* TaPt (P4/nmm): r²SCAN volume of the unit cell 66.81 Å³, number of formula units Z 2
* LiCu3 (Pm-3m, No. 221): HSE volume of the unit cell 48.73 Å³, number of formula units Z 1
* Y2TiRuSi2 (P-4m2): r²SCAN volume of the unit cell 116.1 Å³, number of formula units Z 1, volume per atom 19.35 Å³
* cobaltite (cobalt sulfarsenide): r²SCAN volume of the unit cell 172.0 Å³, number of formula units Z 4
* CaMg6Cu6 (Immm): r²SCAN volume of the unit cell (26 atoms) 434.2 Å³, volume per atom 16.70 Å³
* CeNiF6 (Fm-3m, No. 225): r²SCAN+U volume of the unit cell 574.1 Å³, number of atoms in the cell 32
* LiMoN2 (R3m, No. 160): vdW-DF3-opt2 volume of the unit cell (hexagonal axes) 114.6 Å³, number of atoms in the cell 12
* Mg14FeBi (P-6m2, No. 187): r²SCAN volume of the unit cell 353.3 Å³, number of formula units Z 1
* CdHgZnSe3 (P3m1): Stillinger-Weber (force field) volume of the unit cell 312.4 Å³, number of formula units Z 2
* Cu2Ge3O8 (C2/m, No. 12): r²SCAN+D3(BJ)-ATM (remark: not the ground state) volume of the unit cell 265.9 Å³, number of atoms in the cell 26
* Y4CoNi3Ga8 (Cm, No. 8): r²SCAN volume of the unit cell (Z = 2) 549.1 Å³
* Ba4MnRh4Cu (P2/m, No. 10): r²SCAN volume of the unit cell (Z = 1) 320.2 Å³